B2Al3N3P2 [No. 160]; r2SCAN meta-GGA; mass density 3.020 g/cm3; mean nearest-neighbour distance 1.834 Å; unit-cell edge length a 3.133 Å; unit cell dimension c 40.07 Å; average distance from the B site to the atoms in its nearest-neighbour shell 1.802 Å
In6GaAs2Sb5 [No. 160]; MACE-MPA-0 (machine-learned potential) (remark: without LO-TO splitting); highest Γ-point phonon frequency 209 cm^-1
Cu8Sb (100) surface [No. 139], d_slab = 7.8 Å; r2SCAN meta-GGA; surface formation energy 1.4 J/m^2
ScZrPd6 [No. 123]; r2SCAN meta-GGA; real part of the relative permittivity at 633 nm 33; imaginary permittivity ε″ at 633 nm 36
C2H9N9O [P-1]; r2SCAN+rVV10; conduction-band effective mass 8.90 m₀
BaSi4O9 [P321], O vacancy; r2SCAN, against HSE06's band edges; depth of the V_O donor level below the conduction band edge 2.96 eV; ionisation energy of the defect's deepest level with respect to the closer band edge 2.96 eV
Sn3Ge3Se2Te4 [Cm], at 6 GPa; HSE06 hybrid DFT; theoretical band gap 0.2 eV
ScB2(0001) [P6/mmm]/CdSe(10-10) [P6_3mc]; r2SCAN+rVV10 (remark: this method failed a lab check: work of separation); interface separation energy 1.82 J/m^2